Simulation summary

Within r2SCAN meta-GGA, TaNiGa (Cmcm) is found to have a magnetic moment per formula unit of 0.84 μB.
Ac5Th3Ti4N14 (P4mm) was studied in r2SCAN meta-GGA, where its magnetic moment equals 0.00 μB per formula unit.
Within r2SCAN meta-GGA, delafossite AgInO2 (R-3m) is found to have a total magnetic moment of 0.00 μB/formula unit.
Within HSE06 hybrid DFT, Fe3Al2 (Fdd2) is found to have a total spin moment of 7.62 μB/formula unit.